Computed values

Within r2SCAN, Sn<sub>2</sub>Hf<sub>5</sub>Sb<sub>2</sub> (space group No. 63) is found to have a net magnetic moment of 0.00 μB/formula unit.
TlBO<sub>3</sub> (space group No. 167) was studied in r2SCAN, where its magnetic moment equals 0.00 μB per formula unit.
K4Na2Os2O11 (space group P4mm) was studied in r2SCAN, where its magnetic moment per formula unit equals 0.00 μB.
InSc<sub>2</sub>N (space group No. 194) was studied in PBEsol, where its net magnetic moment equals 0.00 μB/formula unit.
Within PBE, polydymite (trinickel tetrasulfide) is found to have a net moment of 0.00 μB per formula unit.
CrInBr<sub>3</sub> (space group No. 14) was studied in PBEsol (remark: other calculations of this phase find no net moment), where its magnetic moment equals 4.0 μB per formula unit.
double perovskite MgBa<sub>2</sub>TeO<sub>6</sub> was studied in HSE06, where its magnetic moment equals 0.00 μB per formula unit.
Within r2SCAN, TaUN<sub>3</sub> (space group No. 63) is found to have a magnetic moment of 0.00 μB per formula unit.
AgCoHf<sub>4</sub> (space group No. 123) was studied in r2SCAN+rVV10 (remark: other calculations of this phase find no net moment), where its net moment equals 1.01 μB/formula unit.
Within r2SCAN+rVV10, SnMnCu<sub>2</sub>Te<sub>4</sub> (space group No. 121) is found to have a total magnetic moment per formula unit of 0.00 μB.
Fe3CuN (space group Pm-3m) was studied in r2SCAN, where its total spin moment equals 7.98 μB per formula unit.
VPd<sub>2</sub>CuS<sub>4</sub> (space group No. 111) was studied in r2SCAN, where its total spin moment equals 0.00 μB/formula unit.